Crystal & Space group & Theory & Result \\
\hline
SrZnGa$_{2}$S$_{5}$ & Cm & r²SCAN & density 3.62 g cm⁻³; energy above the lowest-energy combination of other phases 60 meV atom⁻¹; atomization energy per atom 3.87 eV per atom \\
WNi$_{2}$ & Immm & GGA-PBEsol & lowest ω$_{opt}$(Γ) (< 0 if imaginary) 143.9 cm^-1 \\